DFT results

Compound	Symmetry	Theory	Longitudinal wave velocity of the polycrystalline aggregate [km/s]	Speed of sound (shear waves, polycrystal) [km/s]	Debye temperature derived from elastic moduli [K]
KAgO2	C2/m	DFT-PBEsol	3.966	1.965	259.3
intermetallic YAl3	R-3m	PET-OMAD-S (machine-learned potential)	6.564	4.044	499.1